r2SCAN meta-GGA predicts that TaSi$_2$C$_3$ (space group No. 156) has an electronic DOS in a window of about ±0.2 eV centered on the Fermi energy of 0.341 states/eV per atom, an orientationally averaged unscreened plasma frequency of 2.678 eV, a Drude plasma frequency for light polarized in the basal plane of 2.603 eV, a Drude ħω_p (c-axis component) of 2.822 eV, a mean ρ$_0$ × λ over crystal directions of 21.43 10⁻¹⁶ Ω m² and a bulk resistivity × MFP, basal plane of 25.36 10⁻¹⁶ Ω m².
PW91 gives Nb$_2$SiAs (space group No. 194) an electronic DOS in a window of about ±0.2 eV centered on the Fermi energy of 0.404 states/eV per atom.
r2SCAN meta-GGA predicts that α-Ga has an electronic DOS in a window of about ±0.2 eV centered on the Fermi energy of 0.180 states/eV per atom, an orientationally averaged unscreened plasma frequency of 5.613 eV and a mean ρ$_0$ × λ over crystal directions of 19.83 10⁻¹⁶ Ω m².
optB88-vdW predicts that TaNb2Si6 (space group C222) has an electronic DOS in a window of about ±0.2 eV centered on the Fermi energy of 0.379 states/eV per atom.